Mo(NH3)F6 in Cm / r²SCAN+rVV10 / magnetization M: 0.00 μB per atom
Pd13Hg3 in I4/mmm / r2SCAN / computed band-gap energy: 0.00 eV